DFT results

| crystal | symmetry | method | result |
|---|---|---|---|
| cubic Mn₂SiV | Fm-3m, cubic | CHGNet 0.3.0 (machine-learned potential) | unit cell volume (16 atoms) 181.9 Å³ |
| rhombohedral NiO | R-3m, rhombohedral | PBEsol+U | unit-cell volume (hexagonal axes) 54.29 Å³; number of atoms in the cell 6 |
| rhombohedral AlGa | R-3m, rhombohedral | DFT (PBEsol) | cell volume (hexagonal axes) 101.7 Å³; number of atoms in the cell 6 |
| trigonal AlAsIn₂N₂ | P3m1, trigonal | PET-OMat-S (machine-learned potential) | unit cell volume (12 atoms) 215.8 Å³ |
| hexagonal Nb₃Se₆Tl₂ | P-62m, hexagonal | r2SCAN meta-GGA | unit cell volume 271.0 Å³; number of formula units Z 1; volume per atom 24.64 Å³ |
| orthorhombic Mg₃Si₂Th₄ | Amm2, orthorhombic | r2SCAN meta-GGA | volume of the conventional unit cell (18 atoms) 477.4 Å³ |
| tetragonal CoFePt | I4mm, tetragonal | DFT (PBEsol) | volume of the unit cell (Z = 2) 74.54 Å³ |
| tetragonal F₆NaRhTl | P4₂nm, tetragonal | r2SCAN meta-GGA | unit cell volume 278.5 Å³; number of atoms in the cell 18; volume per atom 15.47 Å³ |
| Ti3Cr2N5 | C2/m | DFT (PBEsol) | unit cell volume 178.5 Å³; number of formula units Z 2; volume per atom 8.925 Å³ |
| tetragonal AlIrRuTi | P4mm, tetragonal | DFT (PBE) | unit cell volume (4 atoms) 56.91 Å³ |
| CdHg3Se2Te2 | R3m | Stillinger-Weber (force field) | cell volume V (hexagonal axes, 24 atoms) 738.1 Å³ |
| orthorhombic CoKO₂ | Pbca, orthorhombic | r2SCAN+U+rVV10 | volume of the unit cell 942.1 Å³; number of atoms in the cell 64 |
| Os2HgZn4Ga | R-3m | RPBE | unit-cell volume (hexagonal axes) 368.9 Å³; number of formula units Z 3; volume per atom 15.37 Å³ |
| FeSi-type ReSi | - | DFT-LDA | volume of the unit cell 106.1 Å³; number of atoms in the cell 8; volume per atom 13.27 Å³ |
| orthorhombic F₅MgSb | Immm, orthorhombic | DFT (PBEsol) | unit cell volume (14 atoms) 206.9 Å³ |
| monoclinic HfN₅SrY₃ | P2₁/m, monoclinic | r2SCAN meta-GGA | volume of the conventional unit cell (80 atoms) 1162 Å³ |
| orthorhombic AlMo₄Pt₃ | Amm2, orthorhombic | r2SCAN+SOC | unit cell volume 242.3 Å³; number of atoms in the cell 16 |
| tetragonal BaTe₄Yb | P4/nbm, tetragonal | DFT (PBE) | volume of the conventional unit cell (Z = 2) 415.7 Å³; volume per atom 34.64 Å³ |
| rhombohedral Mg₂O₆SrTe | R-3, rhombohedral | DFT-LDA | volume of the unit cell (hexagonal axes, Z = 3) 371.6 Å³ |
| orthorhombic NbTa₂W₃ | Cmmm, orthorhombic | DFT (PBEsol) | volume of the conventional unit cell (Z = 2) 197.7 Å³ |
| rhombohedral C₂SZr₄ | R-3m, rhombohedral | r2SCAN meta-GGA | conventional cell volume (hexagonal axes, Z = 3) 343.6 Å³ |
| RuNi8 | I4/mmm | HSE06 hybrid DFT | unit cell volume 209.1 Å³; number of atoms in the cell 18 |
| NbW | Cmme | DFT (PBEsol) | unit cell volume (8 atoms) 131.8 Å³; volume per atom 16.47 Å³ |
| monoclinic La₂MoN₄ | P2₁/c, monoclinic | r2SCAN meta-GGA | unit cell volume (Z = 4) 450.5 Å³; volume per atom 16.09 Å³ |
| cubic NbO₁₂Pa₃Tl₄ | Im-3m, cubic | r2SCAN meta-GGA | unit cell volume (40 atoms) 634.4 Å³ |
| Al4Se4BrClI2 | P1 | MACE-MPA-0+D3(BJ) (machine-learned potential) | volume of the unit cell 350.2 Å³; number of formula units Z 1 |
| MgHgCdS3 | P3m1 | r2SCAN meta-GGA | cell volume V 296.4 Å³; number of formula units Z 2; volume per atom 24.70 Å³ |
| CaGaCH | P4/nmm | r2SCAN meta-GGA | cell volume V 104.7 Å³; number of atoms in the cell 8 |
| monoclinic B₃InP₂Sb₂ | Pm, monoclinic | DFT (PBE) | unit cell volume 145.1 Å³; number of formula units Z 1 |
| orthorhombic NiSi₂Zr | Pmn2₁, orthorhombic | r2SCAN meta-GGA | unit cell volume 113.8 Å³; number of formula units Z 2 |
| K2RbPS4 | I-42m | DFT (PBEsol) | volume of the conventional unit cell 488.2 Å³; number of atoms in the cell 16 |
| orthorhombic AuCa₂Zn₂ | Immm, orthorhombic | DFT (PBEsol) | unit cell volume 217.8 Å³; number of atoms in the cell 10 |